First-principles data

r2SCAN gives orthorhombic BaTiOF₄ [No. 57] a dω_max/dP of 5.6 cm-1/GPa, a Grueneisen coefficient of the highest-lying vibrational mode of 0.37, a lowest mode Grüneisen parameter γ_i, excluding modes below 50 cm-1 of -0.22 and a bulk modulus (K) of 57 GPa.
r2SCAN predicts that orthorhombic Mg₃RhGa [No. 63] has a plasma frequency of 4.22 eV, a v_F,rms of 6.90 ×10⁵ m/s, a ρλ of 20.2 ×10⁻¹⁶ Ω m², a lowest Drude plasma frequency of 3.00 eV, a ħω_p (max) of 5.17 eV and a figure of merit ρλ along the optimal transport axis of 14.8 ×10⁻¹⁶ Ω m².
r2SCAN+rVV10 predicts that tetragonal Co₂ZrSi₂ [No. 139] has a DOS within ~0.2 eV of E_F of 0.448 states/eV per atom.
r2SCAN predicts that Sc4BiP3 [P63/mmc] has a mean Bader charge on scandium atoms of 1.66 e, a mean Bader charge on bismuth atoms of -1.22 e and a mean Bader charge on phosphorus atoms of -1.80 e.
PBEsol predicts that Ir5Si [Cmmm] (on the lattice of Co5Si) has a lowest zone-centre optic mode frequency (negative when imaginary) of 203.1 1/cm.
r2SCAN+U predicts that triclinic Li₄FeWTe₂O₁₂ [No. 1] has an electron band mass of 1.60 m_e.
r2SCAN predicts that trigonal ScMg₃Ir₈ [No. 156] has an atomic volume of 16 A^3/atom.
r2SCAN+rVV10 shifted to the HSE06 gap predicts that monoclinic LiYI₃ [No. 11] has a static refractive index n(0) of 2.50, an electronic dielectric constant of 6.24, a n(589 nm) of 2.00, a Δn (long-wavelength limit) of 0.746, a birefringence at 589 nm of 0.359 and an E_onset (direct absorption, α = 1/μm) of 1.04 eV.